Calculated properties

- tetragonal PtCo2Fe (space group I-4m2): r2SCAN volume of the conventional unit cell (8 atoms) 99.17 Å³
- monoclinic HfSi2O6 (space group C2/c): r2SCAN volume of the conventional unit cell 942.5 Å³, number of formula units Z 8, volume per atom 13.09 Å³
- Pb5S6 (space group C2/m): PBEsol volume of the conventional unit cell 575.3 Å³, number of formula units Z 2
- AlNb4C3 MAX phase: PBE volume of the conventional unit cell 209.4 Å³, number of formula units Z 2
- ErZrSbO5 (space group P4mm): r2SCAN+rVV10 volume of the conventional unit cell 131.8 Å³, number of formula units Z 1
- monoclinic AlEuLiO3 (space group Cc): r2SCAN volume of the conventional unit cell (24 atoms) 308.9 Å³
- WC-type NbN: HSE06 volume of the conventional unit cell 21.32 Å³, number of atoms in the cell 2, volume per atom 10.66 Å³
- tetragonal Pt8WMo (space group P4/m): r2SCAN volume of the conventional unit cell 152.0 Å³, number of formula units Z 1
- triclinic AlInAu2S2Se2 (space group P1): HISS volume of the conventional unit cell (8 atoms) 195.3 Å³
- tetragonal BeCs2O2 (space group I4/mmm): r2SCAN volume of the conventional unit cell 243.7 Å³, number of formula units Z 2
- CaIr2Si2 (space group I4/mmm): r2SCAN+rVV10 volume of the conventional unit cell (10 atoms) 165.2 Å³
- C11H13NO3S (space group P-1): r2SCAN+rVV10 volume of the conventional unit cell 542.9 Å³, number of formula units Z 2
- rhombohedral Ti3HfC2N2 (space group R3m): r2SCAN volume of the conventional unit cell (hexagonal axes) 249.7 Å³, number of atoms in the cell 24
- TiP-type HfP: PET-MAD-S 1.6 (machine-learned potential) volume of the conventional unit cell 143.4 Å³, number of formula units Z 4
- Ga3As2Sb (space group P3m1): PBEsol volume of the conventional unit cell (Z = 1) 147.6 Å³, volume per atom 24.61 Å³
- RbLiZnSe2 (space group I-4m2): r2SCAN volume of the conventional unit cell (10 atoms) 243.8 Å³